1. Rb3AsF6 [R3]: r2SCAN shifted to the HSE06 gap refractive index for 589 nm light polarised normal to the c axis 1.54, refractive index along the c axis at 589 nm 1.50
2. CsAgPdBr6 [#149]: r2SCAN+rVV10 shifted to the HSE06 gap refractive index for 589 nm light polarised normal to the c axis 2.24, refractive index along the c axis at 589 nm 2.30
3. Ca2FeAlO5 [#62]: r2SCAN+U shifted to the HSE06 gap refractive index na at 589 nm 1.91, refractive index for 589 nm light polarised parallel to the b-axis 2.02, refractive index along the c axis at 589 nm 1.89; vs experiment: Ca2FeAlO5 (brownmillerite, Ima2): refractive index 2.01; Ca2FeAlO5 (Ima2): refractive index 1.98
4. BaC2 [#15]: r2SCAN shifted to the HSE06 gap real part of the refractive index at 589 nm with the electric field 5° off the a axis 1.82, RI at 589 nm (close to the ab-plane normal) 1.92, refractive index for 589 nm light polarised parallel to the b-axis 1.96
5. YOF [#14]: r2SCAN shifted to the HSE06 gap RI (589 nm, ⊥ bc plane) 1.70, refractive index along the c axis at 589 nm 1.76, refractive index for 589 nm light polarised parallel to the b-axis 1.77; vs experiment: YOF (orthorhombic): refractive index 1.76 (at 589 nm)
6. Rb7H5S [#63]: r2SCAN+rVV10 shifted to the HSE06 gap refractive index na at 589 nm 1.73, refractive index for 589 nm light polarised parallel to the b-axis 1.76, refractive index along the c axis at 589 nm 1.74
7. FeTiSbO6 [#102]: r2SCAN+U shifted to the HSE06 gap refractive index for 589 nm light polarised normal to the c axis 2.24, refractive index along the c axis at 589 nm 2.37
8. Hf2FePtBi2 [#122]: r2SCAN shifted to the HSE06 gap + spin-orbit coupling refractive index for 589 nm light polarised normal to the c axis 5.77, refractive index along the c axis at 589 nm 5.26
9. BaGaPO [#156]: r2SCAN shifted to the HSE06 gap refractive index for 589 nm light polarised normal to the c axis 3.07, refractive index along the c axis at 589 nm 2.31
10. KNa2Ni2O4 [P21/c]: r2SCAN+U shifted to the HSE06 gap RI at 589 nm (close to the ab-plane normal) 1.80, real part of the refractive index at 589 nm with the electric field 6° off the a axis 2.03, refractive index for 589 nm light polarised parallel to the b-axis 3.09
11. CoP2O6 [#15]: r2SCAN+U shifted to the HSE06 gap principal refractive index at 589 nm (axis close to the bc-plane normal) 1.64, refractive index for 589 nm light polarised parallel to the b-axis 1.65, refractive index (589 nm, 9° from c) 1.66
12. C12H32Br2CoO10 [#2]: r2SCAN+rVV10 shifted to the HSE06 gap real part of the refractive index at 589 nm with the electric field 36° off the b axis 1.51, refractive index (589 nm, 48° from c) 1.54, real part of the refractive index at 589 nm with the electric field 19° off the a axis 1.56
13. TbNbO4 [C2/c]: r2SCAN shifted to the HSE06 gap refractive index for 589 nm light polarised parallel to the b-axis 2.09, principal refractive index at 589 nm (axis close to the bc-plane normal) 2.12, refractive index (589 nm, 8° from c) 2.21
14. AuCl5 [Cmcm]: r2SCAN+rVV10 shifted to the HSE06 gap refractive index na at 589 nm 2.60, refractive index for 589 nm light polarised parallel to the b-axis 2.42, refractive index along the c axis at 589 nm 2.32
15. KCe2Cl6 [#15]: r2SCAN+U shifted to the HSE06 gap refractive index along the c axis at 589 nm 0.98, refractive index at 589 nm nearly normal to the ac plane 1.58, RI (589 nm, ⊥ bc plane) 1.69
16. K2AuCl4 [#123]: r2SCAN+rVV10 shifted to the HSE06 gap refractive index for 589 nm light polarised normal to the c axis 0.28, refractive index along the c axis at 589 nm 1.61
17. Rb3NaPu2O9 [#164]: r2SCAN shifted to the HSE06 gap refractive index for 589 nm light polarised normal to the c axis 2.34, refractive index along the c axis at 589 nm 2.35
18. Cs2LiAg3F12 [#148]: r2SCAN shifted to the HSE06 gap refractive index for 589 nm light polarised normal to the c axis 1.68, refractive index along the c axis at 589 nm 1.84
19. ErOCl [#166]: r2SCAN+rVV10 shifted to the HSE06 gap refractive index for 589 nm light polarised normal to the c axis 1.88, refractive index along the c axis at 589 nm 1.86
20. Pa3UN7 [#63]: r2SCAN shifted to the HSE06 gap refractive index na at 589 nm 3.33, refractive index for 589 nm light polarised parallel to the b-axis 3.31, refractive index along the c axis at 589 nm 3.31
21. CaCrSiO5 [#15]: r2SCAN+U shifted to the HSE06 gap RI (589 nm, ⊥ bc plane) 1.99, refractive index for 589 nm light polarised parallel to the b-axis 2.21, refractive index along the c axis at 589 nm 12.34
22. K2AgPbF8 [P-1]: r2SCAN shifted to the HSE06 gap real part of the refractive index at 589 nm with the electric field 45° off the b axis 1.46, refractive index (589 nm, 20° from c) 1.56, real part of the refractive index at 589 nm with the electric field 47° off the b axis 1.61
23. YMo2F11 [#72]: r2SCAN+U shifted to the HSE06 gap refractive index na at 589 nm 1.67, refractive index for 589 nm light polarised parallel to the b-axis 1.67, refractive index along the c axis at 589 nm 1.63
24. Cs2Th(AsO4)2 [#141]: r2SCAN shifted to the HSE06 gap refractive index for 589 nm light polarised normal to the c axis 1.71, refractive index along the c axis at 589 nm 1.73